First-principles data

rhombohedral CrTi<sub>3</sub>Se<sub>6</sub> (space group R-3)
functional: r²SCAN
elastic constant C<sub>11</sub>: 128 GPa
elastic constant C<sub>12</sub>: 28.8 GPa
elastic constant C<sub>13</sub>: 25.7 GPa
elastic constant C<sub>33</sub>: 79.9 GPa
elastic constant C<sub>44</sub>: 40.4 GPa
elastic constant C<sub>14</sub>: -0.8 GPa

rhombohedral Bi<sub>2</sub>Sb<sub>2</sub>Te<sub>3</sub>Se<sub>3</sub> (space group R3m), conduction electrons
functional: r2SCAN + SOC
remark: The undoped crystal's own electrons and holes change the coefficient by 10 μV/K or more up to 10¹⁹ per cm³ at 300 K, up to 10¹⁹ at 600 K and up to 10²⁰ at 900 K, and the second set's often at heavier doping and lower temperature too. Those values, of which some even have their sign reversed, hang on the gap, and on giving electrons and holes the same relaxation time. r2SCAN usually makes a gap too narrow. HSE06 gives these bands a gap of 0.06 eV
Seebeck coefficient at 600 K and a carrier concentration of 1e+20 cm⁻³: -89 μV K⁻¹

Br9CeCs3Cu2 (space group P-3m1)
functional: r2SCAN+rVV10
distance between the nearest copper and bromine atoms: 2.53 angstrom
distance between the nearest cerium and bromine atoms: 2.84 angstrom
distance between the nearest cesium and bromine atoms: 3.74 angstrom

PtTe<sub>2</sub>/PtS<sub>2</sub> van der Waals heterostructure
functional: r2SCAN+rVV10 with HSE06 band edges
remark: this method failed a lab check: barrier for holes
VBO (PtS<sub>2</sub> − PtTe<sub>2</sub>): -2.16 eV

Zr3Ir2Au3 (space group P-62m)
functional: r²SCAN
theoretical band gap with SOC: 0.00 eV

monoclinic FeV<sub>2</sub>TeS<sub>5</sub> (space group Cm)
functional: PBEsol+DMFT
largest screened d-shell local moment in the paramagnetic phase: 2.048 μ_B
maximum instantaneous local moment of a d shell: 2.381 μ_B

tetragonal Rb<sub>2</sub>FeF<sub>4</sub> (space group I4/mmm)
functional: r2SCAN+U
bandgap pressure coefficient α<sub>P</sub>: 45.5 meV/GPa
theoretical band gap volume deformation potential: -1.97 eV
theoretical slope of the minimum direct gap vs. ln(V/V<sub>0</sub>): -1.95 eV
d(log moment)/d(log volume): 0.03
bulk modulus of elasticity: 43.2 GPa

orthorhombic calcium tin oxide (space group Pnma)
functional: optB88-vdW
stiffness matrix element C33: 240 GPa
stiffness matrix element C44: 70.8 GPa
stiffness matrix element C66: 89.6 GPa

monoclinic NaPt(SO<sub>4</sub>)<sub>2</sub> (space group C2/m)
functional: HSE06
theoretical band gap: 2.7 eV

luneburgite Mg<sub>3</sub>[BPO<sub>4</sub>(OH)<sub>3</sub>]<sub>2</sub>·6H<sub>2</sub>O
functional: r2SCAN+rVV10
distance between the nearest hydrogen and oxygen atoms: 0.98 angstrom
distance between the nearest boron and oxygen atoms: 1.44 angstrom
distance between the nearest phosphorus and oxygen atoms: 1.52 angstrom
distance between the nearest magnesium and oxygen atoms: 2.00 angstrom

breathing pyrochlore CuInCr<sub>4</sub>Se<sub>8</sub>
functional: r²SCAN
theoretical min. direct gap: 0.19 eV

Au3InSnBi (space group R3)
functional: OFR2
electronic density of states near the Fermi level (within about 0.2 eV): 0.415 states/eV per atom

monoclinic benzene (C<sub>6</sub>H<sub>6</sub>) (space group P2<sub>1</sub>/c), under 2 GPa
functional: HSE06+D3
lattice parameter a: 5.346 angstrom
lattice constant b: 5.307 angstrom
lattice parameter c: 7.432 angstrom
ρ<sub>calc</sub>: 1.308 g/cm^3
nearest-neighbor distance averaged over all atoms: 1.081 angstrom
shortest C–X distance (X in the first shell): 1.081 angstrom

monoclinic Co<sub>3</sub>CrO<sub>8</sub> (space group Cc)
functional: r2SCAN+U
electron density-of-states effective mass: 6.2 m0
conduction band effective density of states N<sub>c</sub> at room temperature: 3.8e+20 per cm³
separation between the lowest conduction band and the next one of the same spin: 0.55 eV
effective mass of a hole (m*<sub>h</sub>): 4.5 m0
m*<sub>DOS</sub>,h: 6.0 m0
N<sub>v</sub> at room temperature: 3.7e+20 per cm³

Tb2TeS (space group R3m)
functional: r²SCAN
remark: 4f moments left out
net magnetic moment μ: 0.0 Bohr magnetons per atom

rhombohedral MgMn<sub>3</sub>CoNi<sub>3</sub> (space group R-3m)
functional: r²SCAN
net magnetic moment μ: 1.8 Bohr magnetons per atom

trigonal AgCu<sub>2</sub> (space group P-3m1), (11-20) face, 5.4 Å slab
functional: HSE06
remark: doubtful: it includes the strain energy of another functional's geometry
surface energy: 1.1 J/m^2

tetragonal La<sub>3</sub>RuZn<sub>2</sub> (space group P4/mmm), ε<sub>biax</sub> = -2.4% in the (001) plane, all other strains zero
functional: HISS
electronic density of states near the Fermi level (within about 0.2 eV): 0.778 states/eV per atom
total energy per atom referenced to zero strain: 12.13 meV per atom
average in-plane stress (σ<sub>xx</sub> + σ<sub>yy</sub>)/2 (tensile > 0): -3.385 GPa

α-quartz SiO2 (space group P3221), Mg on Si's site next to Mg on Si's site
functional: r²SCAN
remark: Mg_Si–Mg_Si can rearrange into a lower defect
pair binding energy (energy cost of separating the pair) for (Mg<sub>Si</sub>-Mg<sub>Si</sub>)′′ from Mg<sub>Si</sub>′ + Mg<sub>Si</sub>′: 0.38 eV

RbAgTiF6 (space group P312)
functional: PBEsol
theoretical band gap: 2.6 eV

tetragonal Ca<sub>2</sub>Pb<sub>2</sub>AsP (space group P4mm)
functional: mBEEF
formation enthalpy: -0.8 eV per atom

rock salt strontia, silver at the strontium position (AgSr), 1 in every 16 substituted
functional: vdW-DF2
ΔE<sub>sub</sub>: 5.8 eV

orthorhombic TlRhUS<sub>3</sub> (space group Cmcm)
functional: r²SCAN
plasma energy ħω_p: 1.83 eV
Fermi velocity v<sub>F</sub> (rms): 2.56 ×10⁵ m/s
ρλ: 43.7 ×10⁻¹⁶ Ω m²
smallest intraband plasma frequency: 0.70 eV
max. plasma freq.: 2.99 eV
product of bulk resistivity and mean free path (ρ<sub>0λ</sub>) along the optimal axis: 17.3 ×10⁻¹⁶ Ω m²

Sb2O2S (space group P21/m)
functional: r2SCAN+rVV10
electron m* (∥ b): 0.36 m0
electron effective mass at 8° from the a axis: 2.1 m0
effective mass of electrons at an angle of 8° to the normal of the ab plane: 6.6 m0